Simulation summary

compound  space group  method  density [g/cm³]  energy above competing phases [meV/atom]  cohesive energy [eV/atom]
BiSnF5  P21/c  r²SCAN+rVV10  6.73  18  4.05